First-principles data

With DFT (PBEsol), we obtain for orthorhombic MoRhAl in Pmmm, no. 47 a conventional cell volume of 50.75 Å³ and a number of atoms in the cell of 3. Calculations on tetragonal SrAgSeF in P4/nmm, no. 129 with r2SCAN meta-GGA yield a conventional cell volume (8 atoms) of 161.4 Å³. With DFT (PBEsol), we obtain for monoclinic Sr₆LiMgIn₄ in C2/m, no. 12 a conventional cell volume of 788.0 Å³, a number of atoms in the cell of 24 and a volume per atom of 32.83 Å³. With MS0, we obtain for rhombohedral FrICl₂ in R3̄m, no. 166 a conventional cell volume (hexagonal axes) of 460.3 Å³ and a number of atoms in the cell of 12. With PET-OMAD-S (machine-learned potential), we obtain for cubic Hf₃TiN₄ in Pm3̄m, no. 221 a conventional cell volume of 87.22 Å³ and a number of formula units Z of 1. With PET-OMAD-S (machine-learned potential), we obtain for monoclinic Ga₃BP₂Sb₂ in Cm, no. 8 a conventional cell volume (Z = 2) of 341.9 Å³. Calculations on rhombohedral Mn₂Fe₃W(PO₄)₆ in R3, no. 146 with r2SCAN+U yield a conventional cell volume (hexagonal axes, 108 atoms) of 1347 Å³. With BEEF-vdW, we obtain for monoclinic ZrCl₄ in P2/c, no. 13 a conventional cell volume (10 atoms) of 307.7 Å³. With r2SCAN meta-GGA, we obtain for tetragonal Pt₂AgIn in P4/mmm, no. 123 a conventional cell volume (Z = 1) of 66.68 Å³. Calculations on orthorhombic Pb₃HfSn₂O₉ in Cmmm, no. 65 with DFT (PBEsol) yield a conventional cell volume (30 atoms) of 409.7 Å³. Calculations on rhombohedral YCu₄P₂ in R3̄m, no. 166 with r2SCAN meta-GGA yield a conventional cell volume (hexagonal axes) of 299.9 Å³ and a number of atoms in the cell of 21. With DFT-LDA, we obtain for orthorhombic Ga₂S₃ in Imm2, no. 44 a conventional cell volume of 203.2 Å³ and a number of formula units Z of 2. Calculations on hexagonal SiS₂ in P6₃/mmc, no. 194 with rVV10 yield a conventional cell volume of 111.7 Å³ and a number of atoms in the cell of 6. Calculations on orthorhombic BaCaSi in Pnma, no. 62 with r2SCAN meta-GGA yield a conventional cell volume (12 atoms) of 396.1 Å³ and a volume per atom of 33.01 Å³. With rVV10, we obtain for rhombohedral SnGe₃I₈ in R3̄m, no. 166 a conventional cell volume (hexagonal axes) of 1369 Å³ and a number of formula units Z of 3. Calculations on Be4P2O5F8 in C2 with DFT (PBE) yield a conventional cell volume of 780.1 Å³ and a number of atoms in the cell of 38. With r2SCAN meta-GGA, we obtain for Lu3SiC in Cmcm a conventional cell volume of 396.6 Å³ and a number of formula units Z of 4. Calculations on orthorhombic TaW₂C in Cmmm, no. 65 with PET-OMat-S (machine-learned potential) yield a conventional cell volume of 115.1 Å³ and a number of atoms in the cell of 8. With HSE06 hybrid DFT, we obtain for L11 PtPd a conventional cell volume (hexagonal axes) of 89.71 Å³ and a number of formula units Z of 3. Calculations on cubic BaCoO₃ in Pm3̄m, no. 221 with r2SCAN meta-GGA yield a conventional cell volume of 60.20 Å³, a number of atoms in the cell of 5 and a volume per atom of 12.04 Å³. Calculations on B2 LuAu in Pm3̄m, no. 221 with DFT (PBE) yield a conventional cell volume of 44.07 Å³ and a number of atoms in the cell of 2. With r2SCAN meta-GGA, we obtain for tetragonal MgCdZn₂Se₄ in I4̄2m, no. 121 a conventional cell volume of 400.6 Å³ and a number of formula units Z of 2. With DFT (PBEsol), we obtain for rhombohedral Ag₂PbCdCl₆ in R3, no. 146 a conventional cell volume (hexagonal axes, Z = 3) of 749.4 Å³. Calculations on Al2TeSe in P-6m2 with r2SCAN+D4 yield a conventional cell volume of 226.7 Å³ and a number of formula units Z of 2. Calculations on MgZn3Ge4O12 in C2 with DFT (PBE) yield a conventional cell volume of 489.6 Å³, a number of formula units Z of 2 and a volume per atom of 12.24 Å³. Calculations on WZ InP with DFT (PBE) yield a conventional cell volume of 105.1 Å³ and a number of atoms in the cell of 4. With r2SCAN meta-GGA, we obtain for cubic RbGeI₃ a conventional cell volume (5 atoms) of 204.4 Å³. Calculations on orthorhombic CaCdHf₂O₆ in Imm2, no. 44 with r2SCAN meta-GGA yield a conventional cell volume (20 atoms) of 255.0 Å³ and a volume per atom of 12.75 Å³. With r2SCAN+rVV10, we obtain for orthorhombic Be(BH₄)F in Cmc2₁, no. 36 a conventional cell volume (28 atoms) of 259.6 Å³. With r2SCAN meta-GGA, we obtain for monoclinic HfTa₂Nb₂C₅ in Cm, no. 8 a conventional cell volume (Z = 2) of 228.0 Å³. With DFT (PBEsol), we obtain for rhombohedral NiAsO₃ in R3m, no. 160 a conventional cell volume (hexagonal axes, Z = 3) of 168.2 Å³. Calculations on gamma-Nb₅Si₃ with PET-MAD-S 1.6 (machine-learned potential) yield a conventional cell volume (16 atoms) of 259.0 Å³.